1. GeO4Ti (space group Cmmm, No. 65), gap: own, wavelength: 589, thickness: 500: r2SCAN with independent particles and r2SCANh's gap, at long wavelengths static refractive index in the independent-particle approximation 2.22, independent-particle birefringence Δn in the long-wavelength limit 0.161